DFT results

r²SCAN+rVV10 predicts that BaYAuSe3 (space group Pnma) has a mean net atomic charge of Ba from Bader analysis of 1.45 e, a mean net atomic charge of Y from Bader analysis of 1.95 e, a mean net atomic charge of Au from Bader analysis of -0.16 e and a mean net atomic charge of Se from Bader analysis of -1.08 e. r2SCAN predicts that CmSb3O9 (space group Cmcm) has a mean net Bader charge per curium atom of 2.29 e, a mean net atomic charge of Sb from Bader analysis of 3.11 e and a mean net atomic charge of O from Bader analysis of -1.29 e. r2SCAN gives Pd6InAs (space group P4/mmm) a mean net atomic charge of Pd from Bader analysis of -0.17 e, a mean net atomic charge of In from Bader analysis of 0.84 e and a mean net atomic charge of As from Bader analysis of 0.20 e. r2SCAN gives Y3ZrZn4 (space group P4/mmm) a mean net atomic charge of Y from Bader analysis of 1.47 e, a mean net atomic charge of Zr from Bader analysis of 1.05 e and a mean net atomic charge of Zn from Bader analysis of -1.37 e.